First-principles data

Within r²SCAN, C15 HfFe2 in Fd-3m is found to have a density ρ of 11.09 g/cm^3, a signed distance to the hull of all other phases (positive above) of -119 meV atom⁻¹, a cohesive energy per atom of 5.49 eV per atom and a Fermi-level density of states of 0.47 per eV per atom.
Rb$_{3}$CuC$_{4}$ in I4/mmm, #139 was studied in r²SCAN, where its density ρ equals 2.58 g/cm^3, its signed distance to the hull of all other phases (positive above) equals 288 meV atom⁻¹ and its cohesive energy per atom equals 4.32 eV per atom.
Within r²SCAN, CdScCrO$_{4}$ in P-4m2, #115 is found to have a highest magnetic moment on any atom of 2.43 μB, a magnetisation μ$_{0M}$ of 0.00 T and a magnetic energy difference ΔE = E$_{other}$ − E$_{FM}$ (lowest-energy other order) of -1 meV per magnetic atom.
AgBiS2 in R-3m was studied in r²SCAN+rVV10, where its shear elastic modulus equals 21 GPa and its elastic modulus (E) equals 59 GPa.